Computed values

Q: What does r2SCAN+rVV10 with HSE06 band edges give for Te_i in Zn4TeSe3 (P-43m)?
A: The (+1/+2) CTL above the VBM is 0.28 eV, the (+1/+2) CTL below the CBM is 1.85 eV, the (0/+1) CTL above the VBM is 0.47 eV and the donor ionization energy (0/+1) is 1.66 eV.